Calculated properties

r²SCAN+rVV10 with HSE06 band edges gives a F-for-Se substitution ($\mathrm{F_{Se}}$) in Ba$_2$InSbSe$_5$ (Cmc2$_1$, #36) (4a site (0, 0.28, 0.03), most favorable growth conditions for the defect) (remark: By its imaginary polar vibration the perfect crystal would distort at 0 K, and these numbers are for the undistorted form) a defect formation energy at the valence band maximum (q = +1) of 0.09 eV, a defect formation energy at the valence band maximum (q = 0) of 1.33 eV and a defect formation energy at the valence band maximum (q = -1) of 2.59 eV.